Computed values

1. HfTi3P2 (I4mm), (100) surface, 3.6 Å film: SevenNet-0 (machine-learned potential) surface energy per unit area 1.8 J m⁻²
2. HgZn2Se3 (Imm2): HSE calculated lowest direct bandgap 1.31 eV, calculated band gap with SOC 1.20 eV
3. lead chromate (P21/c): HSE enthalpy of formation -1.4 eV per atom [lab value: formation enthalpy = -225.2 kcal/mol (single crystal, 298 K)]
4. Mo3N4Ru (P-3m1): PET-MAD-S 1.6 (machine-learned potential) (remark: doubtful: the cell is unstable against strain in DFT) Voigt–Reuss–Hill shear modulus 112.5 GPa, E_VRH 296.1 GPa, stiffness matrix element C11 388.5 GPa, stiffness matrix element C12 190.9 GPa, stiffness matrix element C13 208.0 GPa, stiffness matrix element C33 426.5 GPa
5. Ti3Sn7O20 (Cmmm), interstitial O: r2SCAN with HSE06 band edges (remark: further charges may be stable) ZPL position for hole capture by a center of charge -2 2.08 eV
6. As3Ba (P21/c): rev-vdW-DF2 calculated electronic band gap 0.8 eV
7. dibarium trisilicate (P21), Cl_O, site 2a at 0.5 0.36 0.71: r2SCAN with HSE06 band edges (+1/-1) transition level above the valence band 3.57 eV, (+1/-1) transition level below the conduction band 2.71 eV
8. Ti2NbHfSi4 (Pmmm): vdW-DF2 volume per atom 17 Å^3/atom
9. Ba5PuN4F2 (Amm2): r²SCAN effective density of states in the valence band at room temperature 2e+20 cm^-3, valence-band separation Ev1 − Ev2 within the VBM spin channel 0.00 eV, magnitude of the VBM offset between spin channels 0.33 eV
10. amorphous Ti–Zr–Pt–W (59 at.% Ti, 24 at.% Zr, 11 at.% Pt and 6 at.% W): r²SCAN (remark: a learned potential made the glass) material density 7.498 g/cc, CN_avg 12.39, mean bond length 2.968 angstrom, formation energy relative to the pure elements -0.142 eV per atom
11. Cr6TiV5 (Immm): r²SCAN average Bader charge of Ti 1.04 e, average Bader charge of V 0.40 e, average Bader charge of Cr -0.50 e
12. Y2RuGa3 (R-3m): r²SCAN modulus of rigidity 60.3 GPa, Young's modulus E 153 GPa, ν 0.27, D_calc 7.29 g/cc, bulk modulus (K) 109 GPa, universal anisotropy index A^U 0.20